formula, symmetry, functional, result
Nb3Mn8Fe, P3m1, r²SCAN, unit cell volume (Z = 1) 168.5 Å³
Co, "I4/mmm, No. 139", CHGNet 0.3.0 (machine-learned potential), unit cell volume (2 atoms) 21.97 Å³
ε-FeSi, "P213, No. 198", GGA-PBE, unit-cell volume (Z = 4) 88.00 Å³
Ca2Cd2SiGe, Imma, GGA-PBEsol, unit cell volume 545.7 Å³; number of formula units Z 4
Hg4SeS3, "Amm2, No. 38", PET-OMat-S (machine-learned potential), cell volume V 470.6 Å³; number of formula units Z 2
Ca2CO4, "Pnma, No. 62", r²SCAN, unit cell volume 292.3 Å³; number of formula units Z 4
CsAlH2, Cmcm, WC, volume of the conventional unit cell (Z = 4) 364.7 Å³; volume per atom 22.80 Å³
CrP (chromium phosphide), "Cmcm, No. 63", GGA-PBEsol, conventional cell volume (Z = 4) 91.78 Å³
Zr3NbMg2C2 (zirconium niobium magnesium carbide), "P3m1, No. 156", MACE-MPA-0 (machine-learned potential), cell volume V 145.5 Å³; number of atoms in the cell 8
VCoSi (vanadium cobalt silicide), "F-43m, No. 216", r²SCAN, cell volume V 155.8 Å³; number of atoms in the cell 12
BaFeNiAl9, P-6m2, PET-OMat-S (machine-learned potential), unit cell volume (Z = 1) 218.6 Å³; volume per atom 18.22 Å³
ZrSiGeC, "R3m, No. 160", GGA-PBE, "unit cell volume (hexagonal axes, Z = 3) 226.4 Å³"
Tl3NbSe4, I-43m, PET-OMat-S (machine-learned potential), unit cell volume 522.4 Å³; number of formula units Z 2; volume per atom 32.65 Å³
Nb-W-Mo compound NbWMo2, "Pm, No. 6", PET-OMAD-S (machine-learned potential), unit cell volume (Z = 2) 127.3 Å³
Bi2N, I41/amd, BEEF-vdW, unit cell volume 268.5 Å³; number of formula units Z 4; volume per atom 22.37 Å³
NbWCO, "Pmma, No. 51", PET-MAD-S 1.6 (machine-learned potential), cell volume V 89.16 Å³; number of formula units Z 2